Au1 Ba1 La1 Se3 in P21/m by r2SCAN+rVV10 shifted to the HSE06 gap → refractive index at 589 nm for light polarized along b 2.95, refractive index at 589 nm for light polarized along c 2.93, refractive index at 589 nm normal to the bc plane 3.09
Al1 O4 V1 in Pnc2 by r2SCAN shifted to the HSE06 gap → refractive index na at 589 nm 2.67, refractive index at 589 nm for light polarized along b 2.72, refractive index at 589 nm for light polarized along c 2.33
C2 F5 O4 Rb1 Sb2 in P212121 by r2SCAN shifted to the HSE06 gap → refractive index na at 589 nm 1.62, refractive index at 589 nm for light polarized along b 1.65, refractive index at 589 nm for light polarized along c 1.75
K2AlP2S7 in C2/m by r2SCAN+rVV10 shifted to the HSE06 gap → index of refraction at 14° to the a-axis for a wavelength of 589 nm 2.06, n(589 nm) at 34° from c 2.25, refractive index at 589 nm for light polarized along b 2.27
CuNiCr2O8 in C2/m by r2SCAN+U shifted to the HSE06 gap → refractive index at 589 nm for light polarized along c 2.32, refractive index at 589 nm for light polarized along b 2.41, refractive index na at 589 nm 2.43
RbKSiS3 in C2/m by r2SCAN+rVV10 shifted to the HSE06 gap → refractive index at 589 nm for light polarized along b 1.89, index of refraction at 11° to the a-axis for a wavelength of 589 nm 1.99, n(589 nm) at 26° from c 1.99
CuZnSnO4 in Imma by r2SCAN shifted to the HSE06 gap → refractive index na at 589 nm 2.10, refractive index at 589 nm for light polarized along b 2.10, refractive index at 589 nm for light polarized along c 1.99
Bi1 Cl6 H1 K2 in P1 by r2SCAN shifted to the HSE06 gap with spin–orbit coupling → index of refraction at 43° to the a-axis for a wavelength of 589 nm 1.83, n(589 nm) at 41° from c 1.85, n (λ = 589 nm, E at 42° to b) 1.92
C8H10BLiO10 in P-1 by r2SCAN+rVV10 shifted to the HSE06 gap → n(589 nm) at 26° from c 1.49, n (λ = 589 nm, E at 58° to b) 1.50, index of refraction at 35° to the a-axis for a wavelength of 589 nm 1.68
Cs3 Er2 La1 Se6 in C2/m by r2SCAN+rVV10 shifted to the HSE06 gap → refractive index along c* at a wavelength of 589 nm 2.34, refractive index at 589 nm for light polarized along b 2.44, refractive index na at 589 nm 2.44
Sr10MgRu4O20 in I4/m by r2SCAN shifted to the HSE06 gap → n(E ⊥ c) at 589 nm 1.85, refractive index at 589 nm for light polarized along c 2.32
TlAgO(SeO4) in C2/c by r2SCAN shifted to the HSE06 gap → refractive index at 589 nm normal to the bc plane 1.95, refractive index at 589 nm for light polarized along c 2.13, refractive index at 589 nm for light polarized along b 2.31
InCrF6 in C2/m by r2SCAN+U+rVV10 shifted to the HSE06 gap → refractive index at 589 nm for light polarized along b 1.52, n(589 nm) at 38° from c 1.55, index of refraction at 51° to the a-axis for a wavelength of 589 nm 1.60
F6 Li2 Pt1 in P42/mnm by r2SCAN shifted to the HSE06 gap → n(E ⊥ c) at 589 nm 1.63, refractive index at 589 nm for light polarized along c 1.70; vs expt.: refractive index 1.61 (single crystal, middle principal value)
La3Al2RhO9 in P-3m1 by r2SCAN shifted to the HSE06 gap → n(E ⊥ c) at 589 nm 2.18, refractive index at 589 nm for light polarized along c 2.19
Cl6 Pt1 Zn1 in C2 by r2SCAN+rVV10 shifted to the HSE06 gap → n(589 nm) nearly ⊥ ab 2.14, index of refraction at 8° to the a-axis for a wavelength of 589 nm 2.21, refractive index at 589 nm for light polarized along b 2.22
Cu1 Fe1 Na2 O4 in P2/m by r2SCAN+U shifted to the HSE06 gap → n(589 nm) nearly ⊥ ab 2.20, refractive index at 589 nm for light polarized along b 2.64, index of refraction at 3° to the a-axis for a wavelength of 589 nm 2.76
CrF4 in I41md by r2SCAN+U shifted to the HSE06 gap → n(E ⊥ c) at 589 nm 1.74, refractive index at 589 nm for light polarized along c 1.71
Br7 Ce2 Rb1 in Cmmm by r2SCAN+U shifted to the HSE06 gap → refractive index na at 589 nm 1.73, refractive index at 589 nm for light polarized along b 1.74, refractive index at 589 nm for light polarized along c 1.70
Na1 O12 P4 Tb1 in P21/c by r2SCAN shifted to the HSE06 gap → refractive index at 589 nm for light polarized along b 1.60, refractive index na at 589 nm 1.60, refractive index along c* at a wavelength of 589 nm 1.63
NaUSb2S6 in R3 by r2SCAN+rVV10 shifted to the HSE06 gap → n(E ⊥ c) at 589 nm 3.41, refractive index at 589 nm for light polarized along c 3.22
Ir1 Na3 O8 Y3 in R-3m by r2SCAN shifted to the HSE06 gap → n(E ⊥ c) at 589 nm 2.04, refractive index at 589 nm for light polarized along c 1.82
Ba2 Bi2 Ca1 in Ibam by r2SCAN+rVV10 shifted to the HSE06 gap → refractive index na at 589 nm 4.17, refractive index at 589 nm for light polarized along b 3.61, refractive index at 589 nm for light polarized along c 3.82
Ca1 O6 Sr2 U1 in P21/c by r2SCAN shifted to the HSE06 gap with spin–orbit coupling → n(589 nm) at 17° from c 1.93, refractive index at 589 nm for light polarized along b 1.94, index of refraction at 18° to the a-axis for a wavelength of 589 nm 1.95
(VO)2(SeO3)2·5H2O in C2/c by r2SCAN+U+rVV10 shifted to the HSE06 gap → refractive index n for 589 nm light polarised nearly normal to the b–c plane 1.74, refractive index at 589 nm for light polarized along b 1.80, n(589 nm) at 3° from c 1.84
Al2 B28 Mg1 in P1 by r2SCAN shifted to the HSE06 gap → index of refraction at 50° to the a-axis for a wavelength of 589 nm 3.15, n (λ = 589 nm, E at 32° to b) 3.17, n(589 nm) at 20° from c 3.19
C18H12Br5Fe2N6S6 in R3 by r2SCAN+rVV10 shifted to the HSE06 gap → n(E ⊥ c) at 589 nm 1.93, refractive index at 589 nm for light polarized along c 2.04
As1 Au1 Se1 in P21/c by r2SCAN+rVV10 shifted to the HSE06 gap → n(589 nm) at 46° from c 4.36, refractive index at 589 nm for light polarized along b 3.55, index of refraction at 37° to the a-axis for a wavelength of 589 nm 5.56
CsHgF4 in C2/c by r2SCAN shifted to the HSE06 gap → refractive index at 589 nm for light polarized along c 1.78, refractive index at 589 nm for light polarized along b 1.84, refractive index at 589 nm normal to the bc plane 2.15